Q: What does r2SCAN+rVV10 and r2SCAN give for ordered CdSe0.25S0.75 (#160) (remark: signs depend on the cell's orientation)?
A: The piezoelectric strain coefficient (d15) is -7.5 pC/N, the piezoelectric strain coefficient (d22) is 5.2 pC/N, the piezoelectric strain coefficient (d31) is -3.7 pC/N and the piezoelectric strain coefficient (d33) is 7.5 pC/N.

Q: What does r2SCAN+U and HSE06 give for VO2 (#1) (remark: signs depend on the cell's orientation)?
A: The piezoelectric strain coefficient (d31) is -0.7 pC/N, the piezoelectric strain coefficient (d32) is 0.5 pC/N, the piezoelectric strain coefficient (d33) is -0.2 pC/N, the piezoelectric strain coefficient (d34) is 3.7 pC/N, the piezoelectric strain coefficient (d35) is -6.1 pC/N and the piezoelectric strain coefficient (d36) is 6.3 pC/N.

Q: What does r2SCAN+rVV10 and r2SCAN give for AuYSe2 (#31) (remark: signs depend on the cell's orientation)?
A: The piezoelectric strain coefficient (d15) is 16.9 pC/N, the piezoelectric strain coefficient (d24) is -35.5 pC/N, the piezoelectric strain coefficient (d31) is 10.1 pC/N, the piezoelectric strain coefficient (d32) is -8.1 pC/N and the piezoelectric strain coefficient (d33) is 4.0 pC/N.

Task: estimate the r²SCAN result for Na2ZnSi3O8 (P21) (remark: signs depend on the cell's orientation).
Answer: piezoelectric strain coefficient (d34) 1.9 pC/N and piezoelectric strain coefficient (d36) 1.7 pC/N

Q: What does r2SCAN+rVV10 and r2SCAN give for MgCaP2Se6 (#146) (remark: signs depend on the cell's orientation)?
A: The piezoelectric strain coefficient (d11) is -0.1 pC/N, the piezoelectric strain coefficient (d14) is 0.9 pC/N, the piezoelectric strain coefficient (d15) is 1.2 pC/N, the piezoelectric strain coefficient (d22) is -1.5 pC/N, the piezoelectric strain coefficient (d31) is -0.1 pC/N and the piezoelectric strain coefficient (d33) is -0.4 pC/N.

Task: estimate the r²SCAN result for Zr3O3N2 (#8) (remark: signs depend on the cell's orientation).
Answer: piezoelectric strain coefficient (d31) -0.3 pC/N, piezoelectric strain coefficient (d32) 0.1 pC/N, piezoelectric strain coefficient (d33) 0.9 pC/N and piezoelectric strain coefficient (d35) -0.1 pC/N

Task: estimate the r2SCAN+U and HSE06 result for CaV4O10 (Pmm2) (remark: signs depend on the cell's orientation).
Answer: piezoelectric strain coefficient (d15) 1.7 pC/N, piezoelectric strain coefficient (d24) -7.7 pC/N, piezoelectric strain coefficient (d31) 0.6 pC/N, piezoelectric strain coefficient (d32) -1.1 pC/N and piezoelectric strain coefficient (d33) 3.0 pC/N

Task: estimate the r²SCAN result for Ti3TeO8 (P1) (remark: signs depend on the cell's orientation).
Answer: piezoelectric strain coefficient (d21) 4.7 pC/N, piezoelectric strain coefficient (d22) 7.1 pC/N, piezoelectric strain coefficient (d23) 4.2 pC/N, piezoelectric strain coefficient (d24) -5.4 pC/N, piezoelectric strain coefficient (d25) 8.2 pC/N and piezoelectric strain coefficient (d26) -6.8 pC/N

Q: What does r²SCAN give for InZn3AgS5 (#1) (remark: signs depend on the cell's orientation)?
A: The piezoelectric strain coefficient (d11) is 3.8 pC/N, the piezoelectric strain coefficient (d12) is -2.3 pC/N, the piezoelectric strain coefficient (d13) is -2.2 pC/N, the piezoelectric strain coefficient (d14) is 0.0 pC/N, the piezoelectric strain coefficient (d15) is 0.7 pC/N and the piezoelectric strain coefficient (d16) is 0.1 pC/N.

Q: What does r²SCAN give for Bi7O5F11 (#5) (remark: signs depend on the cell's orientation)?
A: The piezoelectric strain coefficient (d14) is -8.7 pC/N, the piezoelectric strain coefficient (d16) is -2.2 pC/N, the piezoelectric strain coefficient (d21) is -0.1 pC/N, the piezoelectric strain coefficient (d22) is -0.8 pC/N, the piezoelectric strain coefficient (d23) is -0.5 pC/N and the piezoelectric strain coefficient (d25) is -3.0 pC/N.

Q: What does r2SCAN+U and HSE06 give for CrZnSF5 (#1) (remark: signs depend on the cell's orientation)?
A: The piezoelectric strain coefficient (d21) is 1.4 pC/N, the piezoelectric strain coefficient (d22) is -0.1 pC/N, the piezoelectric strain coefficient (d23) is -1.2 pC/N, the piezoelectric strain coefficient (d24) is 2.9 pC/N, the piezoelectric strain coefficient (d25) is -2.7 pC/N and the piezoelectric strain coefficient (d26) is -5.9 pC/N.

Task: estimate the r2SCAN+rVV10 and r2SCAN result for Sn2SeS (Pmc21) (remark: signs depend on the cell's orientation).
Answer: piezoelectric strain coefficient (d15) -3.0 pC/N, piezoelectric strain coefficient (d24) 2.6 pC/N, piezoelectric strain coefficient (d31) -1.6 pC/N, piezoelectric strain coefficient (d32) 13.1 pC/N and piezoelectric strain coefficient (d33) -16.0 pC/N

Task: estimate the r²SCAN result for VCu3TeS3 (#160) (remark: signs depend on the cell's orientation).
Answer: piezoelectric strain coefficient (d15) -2.1 pC/N, piezoelectric strain coefficient (d22) -2.5 pC/N, piezoelectric strain coefficient (d31) -1.7 pC/N and piezoelectric strain coefficient (d33) 1.7 pC/N

Task: estimate the r2SCAN+rVV10 and r2SCAN result for Al2MgTe3Se (#1) (remark: signs depend on the cell's orientation).
Answer: piezoelectric strain coefficient (d11) 0.3 pC/N, piezoelectric strain coefficient (d12) 0.1 pC/N, piezoelectric strain coefficient (d13) -0.3 pC/N, piezoelectric strain coefficient (d14) -3.9 pC/N, piezoelectric strain coefficient (d15) 0.2 pC/N and piezoelectric strain coefficient (d16) 0.2 pC/N

Q: What does r2SCAN+U and HSE06 give for V2NbO6 (#1) (remark: signs depend on the cell's orientation)?
A: The piezoelectric strain coefficient (d21) is 3.2 pC/N, the piezoelectric strain coefficient (d22) is -2.8 pC/N, the piezoelectric strain coefficient (d23) is -3.3 pC/N, the piezoelectric strain coefficient (d24) is -2.6 pC/N, the piezoelectric strain coefficient (d25) is 1.8 pC/N and the piezoelectric strain coefficient (d26) is -8.0 pC/N.

Task: estimate the r2SCAN+rVV10 and r2SCAN result for ordered W0.25Mo0.75Se0.5S1.5 (#156) (remark: signs depend on the cell's orientation).
Answer: piezoelectric strain coefficient (d15) -0.1 pC/N, piezoelectric strain coefficient (d22) 0.3 pC/N, piezoelectric strain coefficient (d31) 0.0 pC/N and piezoelectric strain coefficient (d33) -0.1 pC/N

Q: What does r2SCAN and HSE06 give for CuMg2TeO6 (P1) (remark: signs depend on the cell's orientation)?
A: The piezoelectric strain coefficient (d11) is 0.7 pC/N, the piezoelectric strain coefficient (d12) is 0.3 pC/N, the piezoelectric strain coefficient (d13) is 0.7 pC/N, the piezoelectric strain coefficient (d14) is -4.8 pC/N, the piezoelectric strain coefficient (d15) is 0.1 pC/N and the piezoelectric strain coefficient (d16) is -2.2 pC/N.

Q: What does r2SCAN+rVV10 and r2SCAN give for ordered ZnSnSb1.5P0.5 (#5) (remark: signs depend on the cell's orientation)?
A: The piezoelectric strain coefficient (d34) is -1.0 pC/N and the piezoelectric strain coefficient (d36) is -1.4 pC/N.

Q: What does r2SCAN+rVV10 and PBEsol+U give for MnZn4Te5 (#8) (remark: signs depend on the cell's orientation)?
A: The piezoelectric strain coefficient (d11) is -0.7 pC/N, the piezoelectric strain coefficient (d12) is 0.5 pC/N, the piezoelectric strain coefficient (d13) is 0.3 pC/N, the piezoelectric strain coefficient (d15) is -0.6 pC/N, the piezoelectric strain coefficient (d24) is 1.1 pC/N and the piezoelectric strain coefficient (d26) is 0.5 pC/N.

Task: estimate the r2SCAN+rVV10 and r2SCAN result for ordered InAs0.5P0.5 (#122) (remark: signs depend on the cell's orientation).
Answer: piezoelectric strain coefficient (d14) 0.4 pC/N and piezoelectric strain coefficient (d36) 0.5 pC/N

Task: estimate the r2SCAN and HSE06 result for Sm3NiAlS7 (P63) (remark: signs depend on the cell's orientation).
Answer: piezoelectric strain coefficient (d14) -0.7 pC/N, piezoelectric strain coefficient (d15) 2.9 pC/N, piezoelectric strain coefficient (d31) 5.8 pC/N and piezoelectric strain coefficient (d33) -15.6 pC/N

Q: What does r²SCAN give for Sm3WO9B (#173) (remark: signs depend on the cell's orientation)?
A: The piezoelectric strain coefficient (d14) is -3.2 pC/N, the piezoelectric strain coefficient (d15) is 9.1 pC/N, the piezoelectric strain coefficient (d31) is 0.7 pC/N and the piezoelectric strain coefficient (d33) is 1.7 pC/N.

Task: estimate the r²SCAN result for Cd2MgO3 (#36) (remark: signs depend on the cell's orientation).
Answer: piezoelectric strain coefficient (d15) -14.7 pC/N, piezoelectric strain coefficient (d24) -14.2 pC/N, piezoelectric strain coefficient (d31) -17.4 pC/N, piezoelectric strain coefficient (d32) -18.4 pC/N and piezoelectric strain coefficient (d33) 43.4 pC/N

Q: What does r2SCAN+rVV10 and r2SCAN give for Ag3NbTe2S2 (Cmm2) (remark: signs depend on the cell's orientation)?
A: The piezoelectric strain coefficient (d15) is 11.1 pC/N, the piezoelectric strain coefficient (d24) is -12.3 pC/N, the piezoelectric strain coefficient (d31) is 0.7 pC/N, the piezoelectric strain coefficient (d32) is -2.1 pC/N and the piezoelectric strain coefficient (d33) is -0.3 pC/N.